DFT results

Na2OsO4 (space group No. 189) / HSE06 with spin–orbit coupling (remark: The electrons are so heavy that they may hop rather than move in bands, which the calculation assumes) / undoped electrical conductivity over relaxation time at 900 K: 0.00046 ×10¹⁸ per Ω m s